First-principles data

Q: What does PBEsol give for the Ca-Au-Pb compound Ca2Au2Pb in P4/mbm, #127?
A: The unit cell volume is 241.9 Å³ and the number of formula units Z is 2.

Task: estimate the PBEsol result for Sn3Ge3S3TeSe2 in Cm, #8.
Answer: cell volume 567.1 Å³, number of atoms in the cell 24 and volume per atom 23.63 Å³

Q: What does SevenNet-0+D3(BJ) (machine-learned potential) give for ordered Hf0.25Zr0.75O2 in I-42m, #121?
A: The volume of the unit cell is 272.7 Å³ and the number of atoms in the cell is 24.

Q: What does MS0 give for the cadmium scandium germanide Cd2ScGe in P4/mmm, #123?
A: The unit-cell volume is 79.07 Å³ and the number of atoms in the cell is 4.

Q: What does r²SCAN+rVV10 give for scheelite-type CaMoO4 in I41/a?
A: The unit cell volume (Z = 4) is 305.9 Å³.

Q: What does r²SCAN+D4 give for SiH3I in P21/c?
A: The volume of the conventional unit cell is 392.8 Å³ and the number of atoms in the cell is 20.

Q: What does BLYP give for the yttrium aluminum oxide YAlO3 in Cc, #9?
A: The volume of the unit cell (Z = 4) is 312.5 Å³.

Task: estimate the HSE06 result for CaGaH5 in F-43m.
Answer: unit cell volume (28 atoms) 274.6 Å³ and volume per atom 9.808 Å³

Q: What does MACE-MPA-0 (machine-learned potential) give for Ti3NbN4 in P4/mmm?
A: The cell volume is 79.30 Å³ and the number of atoms in the cell is 8.

Q: What does PBEsol give for the barium cobalt platinum nitride Ba2CoPtN in P4/mmm, #123?
A: The conventional cell volume is 109.1 Å³, the number of formula units Z is 1 and the volume per atom is 21.83 Å³.

Task: estimate the PBE result for the hafnium tin oxide HfSnO4 in Cmmm, #65.
Answer: cell volume V 152.2 Å³ and number of atoms in the cell 12

Q: What does SCAN give for the calcium palladium ruthenium germanide CaPdRuGe2 in I-4m2, #119?
A: The volume of the unit cell (Z = 2) is 179.2 Å³ and the volume per atom is 17.92 Å³.

Q: What does HSE06 give for the Ba-Sr-Pb compound BaSrPb in Pnma, #62?
A: The conventional cell volume (Z = 4) is 511.6 Å³.

Q: What does MACE-MPA-0 (machine-learned potential) give for BaSrCa2O2S2 in P3m1?
A: The unit cell volume is 201.4 Å³ and the number of atoms in the cell is 8.

Q: What does r²SCAN+U give for the magnesium manganese oxide Mg3Mn2O5 in I4/mmm, #139?
A: The cell volume V (Z = 2) is 200.6 Å³ and the volume per atom is 10.03 Å³.

Task: estimate the r2SCAN result for the iridium germanide Ir3Ge7 in Im-3m, #229.
Answer: unit cell volume (40 atoms) 660.4 Å³ and volume per atom 16.51 Å³

Q: What does PBE give for Na4(BO3)Cl in P-6m2?
A: The volume of the unit cell (Z = 1) is 143.4 Å³.

Q: What does r2SCAN give for Sc2CSb in P63/mmc?
A: The conventional cell volume (Z = 2) is 144.0 Å³ and the volume per atom is 18.00 Å³.

Task: estimate the r2SCAN result for the Mo-Cu compound MoCu in P4/mmm, #123.
Answer: unit-cell volume 27.24 Å³ and number of formula units Z 1

Task: estimate the SevenNet-l3i5 (machine-learned potential) result for Al3InO6 in Cm.
Answer: conventional cell volume 217.6 Å³ and number of formula units Z 2

Task: estimate the r2SCAN result for K4AuI2Cl in P2/m, #10.
Answer: unit cell volume (Z = 1) 313.3 Å³ and volume per atom 39.16 Å³

Task: estimate the r2SCAN result for CsReCl6 in R-3.
Answer: volume of the conventional unit cell (hexagonal axes, Z = 3) 688.8 Å³ and volume per atom 28.70 Å³

Q: What does EAM (force field) give for TaW5Mo2 in Pm?
A: The conventional cell volume is 128.6 Å³, the number of atoms in the cell is 8 and the volume per atom is 16.07 Å³.

Q: What does MACE-MPA-0 (machine-learned potential) give for the Mn-Fe-Co-Ni compound MnFeCo2Ni4 in Pmm2, #25?
A: The conventional cell volume is 91.04 Å³, the number of atoms in the cell is 8 and the volume per atom is 11.38 Å³.

Q: What does r2SCAN give for the barium indium aluminum telluride BaInAlTe4 in I222, #23?
A: The volume of the unit cell (14 atoms) is 522.5 Å³.

Task: estimate the r2SCAN result for the Li-Ru-Ga compound LiRu2Ga3 in Cmmm, #65.
Answer: cell volume V 164.0 Å³ and number of formula units Z 2

Q: What does r2SCAN give for the tantalum nitride Ta3N2 in R-3c, #167?
A: The unit cell volume (hexagonal axes) is 368.1 Å³ and the number of formula units Z is 6.

Task: estimate the revPBE result for the chromium carbide Cr23C6 in Fm-3m, #225.
Answer: cell volume V (116 atoms) 1188 Å³

Q: What does r²SCAN+SOC give for the zirconium nitride Zr2N in P42/mnm, #136?
A: The cell volume is 96.82 Å³ and the number of formula units Z is 2.

Task: estimate the r2SCAN result for the titanium tin carbide Ti3SnC in Pm-3m, #221.
Answer: cell volume 75.92 Å³ and number of atoms in the cell 5

Q: What does HSE06 give for the Zr-V-Ga compound ZrVGa in P4/nmm, #129?
A: The unit-cell volume (Z = 2) is 102.6 Å³.

Q: What does r²SCAN+D4 give for the bismuth chloride BiCl3 in P63/mmc, #194?
A: The cell volume V (8 atoms) is 266.8 Å³.